{"formula": "BaCu2Ga", "sg": "R-3m", "xc": "r²SCAN", "resistivity rise at 300 K [% per K]": 0.34, "resistivity at 77 K [μΩ cm]": 4.8, "resistivity of 8nm wire along best of three axes at 300 K [μΩ cm]": 23, "current weighted mean free path at 300 K [nm]": 6.4, "Drude lifetime at 300 K [fs]": 8.1, "electronic thermal conductivity by Wiedemann Franz at 300 K [W/(m K)]": 33}
{"formula": "ScZrN", "sg": "P-6m2", "xc": "r²SCAN", "resistivity rise at 300 K [% per K]": 0.38, "resistivity at 77 K [μΩ cm]": 7.8, "resistivity of 8nm wire along best of three axes at 300 K [μΩ cm]": 64, "current weighted mean free path at 300 K [nm]": 10, "Drude lifetime at 300 K [fs]": 22, "electronic thermal conductivity by Wiedemann Franz at 300 K [W/(m K)]": 15}
{"formula": "LaPt2Zn2", "sg": "I4/mmm", "xc": "r²SCAN", "resistivity rise at 300 K [% per K]": 0.34, "resistivity at 77 K [μΩ cm]": 4.4, "resistivity of 8nm wire along best of three axes at 300 K [μΩ cm]": 30, "current weighted mean free path at 300 K [nm]": 7.0, "Drude lifetime at 300 K [fs]": 8.9, "electronic thermal conductivity by Wiedemann Franz at 300 K [W/(m K)]": 37}
{"formula": "ZrTi2Ni9", "sg": "R-3m", "xc": "r²SCAN", "resistivity rise at 300 K [% per K]": 0.39, "resistivity at 77 K [μΩ cm]": 2.4, "resistivity of 8nm wire along best of three axes at 300 K [μΩ cm]": 59, "current weighted mean free path at 300 K [nm]": 37, "Drude lifetime at 300 K [fs]": 55, "electronic thermal conductivity by Wiedemann Franz at 300 K [W/(m K)]": 33}